Crystal; Functional; Stark dipole Δμ_z [D]
3C-SiC:OV⁰ [cap: 2 × Ge, strain (%): (−0.5, −0.5, −1.5)]; ΔSCF r2SCAN with Berry-phase dipoles; -0.443